Computed values

Ni3Mo8N12 (C2/m)
functional: r2SCAN
remark: the magnetic order is undecided
largest atomic magnetic moment: 1.39 μ_B
μ0M: 0.10 T
absolute spin polarisation at the Fermi level: 77 %
energy of the lowest non-ferromagnetic order relative to the ferromagnetic state: -88 meV per magnetic atom

Ba3NiO4 (R-3)
functional: r2SCAN+U
largest atomic magnetic moment: 1.47 μ_B
μ0M: 0.00 T
energy of the lowest non-ferromagnetic order relative to the ferromagnetic state: -1 meV per magnetic atom

HfCr6Ge5As (Pm)
functional: r2SCAN
largest atomic magnetic moment: 2.57 μ_B
μ0M: 0.00 T
absolute spin polarisation at the Fermi level: 0.00 %
energy of the lowest non-ferromagnetic order relative to the ferromagnetic state: -148 meV per magnetic atom

Ba3La2V5O15 (P4/mmm)
functional: r2SCAN
remark: the magnetic order is undecided
largest atomic magnetic moment: 1.17 μ_B
μ0M: 0.00 T
absolute spin polarisation at the Fermi level: 0.00 %

CrRu2Rh2 (R-3m)
functional: r2SCAN
largest atomic magnetic moment: 2.80 μ_B
μ0M: 0.00 T
absolute spin polarisation at the Fermi level: 0.00 %
energy of the lowest non-ferromagnetic order relative to the ferromagnetic state: -368 meV per magnetic atom

Mn2Co3NiSi3 (P63/mcm)
functional: r2SCAN
largest atomic magnetic moment: 3.08 μ_B
μ0M: 0.00 T
absolute spin polarisation at the Fermi level: 0.00 %
energy of the lowest non-ferromagnetic order relative to the ferromagnetic state: -54 meV per magnetic atom

NaFe4N4 (R-3m)
functional: r2SCAN
largest atomic magnetic moment: 3.13 μ_B
μ0M: 0.00 T
absolute spin polarisation at the Fermi level: 0.00 %
energy of the lowest non-ferromagnetic order relative to the ferromagnetic state: -476 meV per magnetic atom

LTO lanthanum cuprate
functional: r2SCAN+U
largest atomic magnetic moment: 0.60 μ_B
μ0M: 0.00 T
energy of the lowest non-ferromagnetic order relative to the ferromagnetic state: -181 meV per magnetic atom
measured: ordered moment 0.5 μB (for Cu, approximate)